Task: estimate the r2SCAN+rVV10 result for the cesium promethium protactinium selenide Cs$_{2}$Pm$_{2}$PaSe$_{6}$ [C2/m].
Answer: cell volume 795.3 Å³ and number of atoms in the cell 22